Simulation summary

Compound, Space group, Method, Result
ordered Cd0.75Zn0.25Se, "Amm2, No. 38", Stillinger-Weber (force field), unit cell volume 422.2 Å³; number of atoms in the cell 16
Ti3TaC2Ge2, "Pmm2, No. 25", MS0, unit cell volume 113.6 Å³; number of formula units Z 1; volume per atom 14.20 Å³
Sn2V2S7Se, "P3m1, No. 156", rVV10, unit cell volume 256.2 Å³; number of formula units Z 1
Sn2TiZr, "Pmn21, No. 31", PBEsol, unit cell volume 168.2 Å³; number of formula units Z 2
Co3ZnGe2, "P6/mmm, No. 191", MACE-MPA-0 (machine-learned potential), unit cell volume (Z = 1) 84.53 Å³; volume per atom 14.09 Å³
RhTi2, "C2/m, No. 12", r2SCAN, unit cell volume (Z = 4) 186.2 Å³
Al7Ga2Ag2YS16, "C2, No. 5", HSE06, unit cell volume (Z = 2) 1262 Å³
ZrCuLaN2, "Pm, No. 6", r2SCAN, unit cell volume (80 atoms) 1131 Å³